First-principles data

compound, symmetry, functional, remark, result
Sr2(O2)F2, No. 12, r2SCAN, -, net moment 0.00 μB/formula unit
MoCr2Al, No. 225, LDA, another spin order may be lower, net magnetic moment 2.65 μB per formula unit
BaCoPtO4, No. 26, r2SCAN+U, -, total spin moment 0.00 μB per formula unit
CNCl (chlorocyanogen), No. 59, r2SCAN+D4, -, total magnetic moment 0.00 μB/formula unit
SiC (carborundum), No. 148, r2SCAN, -, magnetic moment per formula unit 0.00 μB
UOsSn, F-43m, PBE, -, total magnetic moment per formula unit 1.93 μB
Na2Ti3O7 (disodium trititanate), No. 11, r2SCAN, -, total spin moment per formula unit 0.00 μB
LaIrC2, No. 76, r2SCAN+rVV10, -, net magnetic moment per formula unit 0.00 μB
Sn3S4, No. 12, r2SCAN+rVV10, -, total spin moment per formula unit 0.00 μB
CuMg2Ta2O8, No. 15, r2SCAN+U, -, net magnetic moment 1.00 μB per formula unit
LiHfOsBi, No. 216, PBE, -, magnetic moment per formula unit 0.00 μB
Bi(HSeO3)(SeO3), No. 9, r2SCAN+D4, -, magnetic moment per formula unit 0.00 μB
V3GeC, Cmcm, PBEsol, -, magnetic moment per formula unit 0.00 μB
NaCdCoF6, No. 150, r2SCAN, another spin order may be lower, magnetic moment 1.33 μB per formula unit
Nb3Br8, R-3m, BLYP, it relaxed far from the starting structure; in its own antiferromagnetic order, net moment 0.00 μB/formula unit
La2CdIrO6, No. 14, r2SCAN, -, magnetic moment 0.00 μB/formula unit
HgCdSi2As4, I-4, r2SCAN, -, total spin moment 0.00 μB/formula unit
Zr2TaC2, Fddd, r2SCAN, -, magnetic moment per formula unit 0.00 μB
RbMnIO6, No. 149, r2SCAN+U, the magnetic order is undecided, net moment per formula unit 3.00 μB
Y2BiO2, I4/mmm, r2SCAN+D4, -, total spin moment 0.00 μB per formula unit
Al3NbO4(PO4)2, No. 144, r2SCAN, -, magnetic moment 0.00 μB/formula unit
CdInAlSe4, No. 82, r2SCAN+rVV10, -, net magnetic moment 0.00 μB/formula unit
TaRuFe4, No. 216, HSE06, -, total spin moment 12.64 μB per formula unit
ReFeCoGe, No. 216, LDA, another spin order may be lower, total magnetic moment 2.62 μB/formula unit